CrPO₄·H₂O [C2/c, #15] was studied in r2SCAN+U, where its unit cell volume equals 333.0 Å³ and its number of formula units Z equals 4. Li₃Cr₂O₅ [C2/m, #12] was studied in r2SCAN+U, where its unit cell volume (Z = 4) equals 337.2 Å³ and its volume per atom equals 8.430 Å³. Within MACE-MPA-0+D3(BJ) (machine-learned potential), GaSBr [Pmn21] is found to have a unit cell volume of 159.2 Å³ and a number of formula units Z of 2. MgZnO₂ [Fd-3m, #227] was studied in rigid-ion Morse (force field), where its unit cell volume (64 atoms) equals 594.3 Å³ and its volume per atom equals 9.286 Å³. LuCo₂Ni [P4/mmm, #123] was studied in DFT-r2SCAN (remark: doubtful: it relaxed to a cell whose proportions differ from the given one's by over 8%), where its unit cell volume (4 atoms) equals 55.75 Å³. MgCdO₂ [Pmmn, #59] was studied in PET-OMAD-S (machine-learned potential), where its unit cell volume (8 atoms) equals 90.03 Å³. Sc4SeS3Te2 [Cm] was studied in rVV10, where its unit cell volume (20 atoms) equals 493.6 Å³. Within DFT-r2SCAN, Na2CuSiO4 [Pc] is found to have a unit cell volume (Z = 2) of 196.0 Å³.